## LaYTl₂S₄ (P2/m), +2.4% biaxial strain parallel to (001), zero out-of-plane strain
DFT-PBEsol results
lowest zone-center optical phonon frequency (negative if imaginary): 24.76 cm^-1
orientationally averaged electronic relative permittivity ε_r,∞: 7.169
static refractive index n(0) averaged over directions: 2.677

## SrAu₂AlSn (Imm2)
DFT-PBEsol results
lowest zone-center optical phonon frequency (negative if imaginary): 50.99 cm^-1

## TaV₂ Laves phase (Fd3̄m), uniaxial [110] strain of -2%
HISS results
lowest zone-center optical phonon frequency (negative if imaginary): 62.97 cm^-1

## AgAl₃ (Pmmm)
DFT (LDA) results
lowest zone-center optical phonon frequency (negative if imaginary): 95.67 cm^-1

## TiTaRu2 (Cmcm)
PET-OMat-S (machine-learned potential) results
lowest zone-center optical phonon frequency (negative if imaginary): 108.5 cm^-1

## MoZn₂Ga (P4/mmm)
DFT-HSE06 results
lowest zone-center optical phonon frequency (negative if imaginary): 153.6 cm^-1

## hcp Au, uniaxial [112̄0] strain of +1%
DFT (LDA) results
lowest zone-center optical phonon frequency (negative if imaginary): 37.70 cm^-1

## ordered Sn₀.₅Ge₀.₅ (P3m1), biaxially strained by +1.5% in the (112̄0) plane
MACE-MPA-0+D3(BJ) (machine-learned potential) results
lowest zone-center optical phonon frequency (negative if imaginary): 34.68 cm^-1

## Tl2TeCl4I2 (I4/m)
DFT-r2SCAN results
lowest zone-center optical phonon frequency (negative if imaginary): 23.01 cm^-1

## TiIrGeSi (P4mm)
PET-OMat-S (machine-learned potential) results
lowest zone-center optical phonon frequency (negative if imaginary): 47.31 cm^-1

## MgAgAsO₄ (Cmcm)
PET-OMat-S (machine-learned potential) results
lowest zone-center optical phonon frequency (negative if imaginary): 51.01 cm^-1

## FeNi5 (C2/m)
EAM (force field) results
lowest zone-center optical phonon frequency (negative if imaginary): 118.5 cm^-1

## SrMgCu2Si2 (P-3m1)
DFT-r2SCAN results
lowest zone-center optical phonon frequency (negative if imaginary): 99.94 cm^-1

## CsRbK₂I₄ (P2/m), at 1 gigapascals
DFT-PBEsol results
lowest zone-center optical phonon frequency (negative if imaginary): 20.47 cm^-1
orientationally averaged electronic relative permittivity ε_r,∞: 3.056
static refractive index n(0) averaged over directions: 1.748

## Hf₂PbC MAX phase, +1.5% biaxial strain parallel to (0001), zero out-of-plane strain
PET-MAD-S 1.6 (machine-learned potential) results
lowest zone-center optical phonon frequency (negative if imaginary): 41.63 cm^-1

## Lu₄O (Pm3̄m)
DFT-HSE06 results
lowest zone-center optical phonon frequency (negative if imaginary): 97.94 cm^-1

## LuO₃ (Cmcm), biaxially strained by -1% in the (001) plane
DFT-PBEsol results
lowest zone-center optical phonon frequency (negative if imaginary): -241.6 cm^-1

## Ag₂HgGeS₂Se₂ (Fmm2)
PET-OMAD-S (machine-learned potential) results
lowest zone-center optical phonon frequency (negative if imaginary): 21.31 cm^-1

## Co₃Al (Fm3̄m)
DFT-PBEsol results
lowest zone-center optical phonon frequency (negative if imaginary): 241.0 cm^-1

## Ti₃Rh₂NiGa₂Al (Amm2)
SevenNet-0 (machine-learned potential) results
lowest zone-center optical phonon frequency (negative if imaginary): 75.41 cm^-1

## Ni₃PdC (Pm3̄m)
HISS results
lowest zone-center optical phonon frequency (negative if imaginary): -215.7 cm^-1

## Al₄CO₄ (I4̄)
HISS results
lowest zone-center optical phonon frequency (negative if imaginary): 280.5 cm^-1

## KRhSe₂ (R3m), biaxially strained by +3% in the (0001) plane
PET-OMAD-S (machine-learned potential) results
lowest zone-center optical phonon frequency (negative if imaginary): 99.08 cm^-1

## SrSF (C2/m)
HSEsol+SOC results
lowest zone-center optical phonon frequency (negative if imaginary): 97.59 cm^-1

## Ba₂In₆Cd (P3̄m1)
DFT-PBEsol results
lowest zone-center optical phonon frequency (negative if imaginary): 45.23 cm^-1

## Mo₄Pt₃Ir (Cmm2)
PET-OMat-S (machine-learned potential) results
lowest zone-center optical phonon frequency (negative if imaginary): 96.04 cm^-1

## PdIn (Pm3̄m), biaxially strained by +2% in the (111) plane
DFT-PBEsol results
lowest zone-center optical phonon frequency (negative if imaginary): 124.2 cm^-1

## NaSrTlCl₆ (P312)
DFT-PBEsol results
lowest zone-center optical phonon frequency (negative if imaginary): 12.02 cm^-1
orientationally averaged electronic relative permittivity ε_r,∞: 3.124
static refractive index n(0) averaged over directions: 1.767

## Ti₄CuZn (P4/mmm)
PET-OMat-S (machine-learned potential) results
lowest zone-center optical phonon frequency (negative if imaginary): 111.0 cm^-1

## CdHg2ZnTe4 (I-4)
DFT-r2SCAN results
lowest zone-center optical phonon frequency (negative if imaginary): 23.90 cm^-1

## ScHfTaO₆ (P4₂nm)
DFT-r2SCAN results
lowest zone-center optical phonon frequency (negative if imaginary): 64.18 cm^-1
orientationally averaged electronic relative permittivity ε_r,∞: 4.667
static refractive index n(0) averaged over directions: 2.160
signed birefringence (n_ε − n_ω): 0.119

## CsRbAg₂S₂ (P4mm)
DFT-r2SCAN results
lowest zone-center optical phonon frequency (negative if imaginary): 44.78 cm^-1